Calculated properties

a-(ZnO)₀.₅₅₈(Ga₂O₃)₀.₂₁₂(SnO₂)₀.₂₃ was studied in r2SCAN+rVV10 (remark: a learned potential made the glass), where its cv (harmonic, 500 K) equals 0.536 kJ/(kg K) and its cv (harmonic, 600 K) equals 0.553 kJ/(kg K).

Within r2SCAN+U, ZnNiHfO4 in Imma is found to have a Néel temperature of 16 K, a MFA critical temperature Tc of 28 K, a Weiss temperature of -2.1 K, a magnon energy bandwidth of 14 meV, a maximum magnon propagation speed of 2.5 km/s and a slowest magnon speed of 0.48 km/s.

Within MACE-MPA-0 (machine-learned potential), rhombohedral SrCaPt₃Zn in R3m, #160 is found to have a heat of formation of -0.84 eV atom⁻¹.

Within DD-RSH-CAM, Biᵢ in orthorhombic LuBiO₃ in Pnma, #62 is found to have a (+/-) transition level above the valence band of 2.77 eV, a (+/-) transition level below the conduction band of 1.72 eV, a (-/3-) transition level above the valence band of 3.00 eV and a (-/3-) transition level below the conduction band of 1.50 eV.

Within PET-OMAD-S (machine-learned potential), InAl4PAs4 in Cm is found to have a bulk elastic modulus of 67 GPa.

Within HSE06, V_Y× (14-fold site) in monoclinic Y₄C₂Te in P2₁/m, #11 (28-atom supercell, referenced to the pure elements) (remark: doubtful: it includes the strain energy of another functional's geometry) is found to have a formation enthalpy of 2.51 eV.

Holes in MgCd4Te5 in I-4m2 was studied in HSE06+SOC, where its thermoelectric power at 600 K and a carrier density of 1e+18 cm⁻³ equals 566 μV/K, its thermoelectric power at 600 K and a carrier density of 1e+19 cm⁻³ equals 369 μV/K, its thermoelectric power at 600 K and a carrier density of 1e+20 cm⁻³ equals 182 μV/K and its thermoelectric power at 600 K and a carrier density of 1e+21 cm⁻³ equals 57 μV/K.

hexagonal V₂Be₃Zn in P6₃/mmc, #194 was studied in PBEsol, where its shear elastic modulus equals 124 GPa and its Young's modulus E equals 297 GPa.